First-principles data

Calculations on half-Heusler TiPdSn with DFT-PBEsol yield a softest optical mode frequency at q = 0 (negative if unstable) of 193.5 cm⁻¹, a mean linear thermal expansivity at 300 K of 8.156 ×10⁻⁶ K⁻¹, a Grüneisen parameter at 300 K of 1.615, a C$_{p}$ at 300 K of 71.13 J/(mol K) and a S at 298.15 K of 96.93 J/(mol K).
With DFT (r2SCAN), we obtain for LaNi$_{2}$GeP (P4/nmm) an energy above the hull (EAH) of 0.0 meV per atom, an energy of cohesion of 5.02 eV/atom, a density of states at the Fermi energy of 0.48 per eV per atom, a bare electronic specific heat coefficient γ of 5.65 mJ/(mol K²) and a ρ$_{calc}$ of 7.46 g/cm3.